DFT results

crystal; symmetry; functional; density of states at the Fermi level [per eV per atom]
monoclinic Ga5Pd2Sc4; P2/m; r2SCAN meta-GGA; 0.51
6H-Al3Pu; -; r2SCAN meta-GGA; 0.80
tetragonal Rh4Ti3Sc; P4/mmm; r2SCAN meta-GGA; 0.99
tetragonal Sn3SbTe4; I4/mmm; r²SCAN+rVV10; 0.32
CaAg3; P63/mmc; r2SCAN meta-GGA; 0.34
Zr3RuO; Cmcm; r2SCAN meta-GGA; 0.49
orthorhombic AuRh5Sc6; Cmmm; r2SCAN meta-GGA; 0.51
orthorhombic Rh2La2H5; Imma; r2SCAN meta-GGA; 0.34